Simulation summary

Compound  Space group  Functional  Unit cell volume [Å³]  Number of atoms in the cell
TaVN2  P-6m2  PET-OMAD-S (machine-learned potential)  38.35  4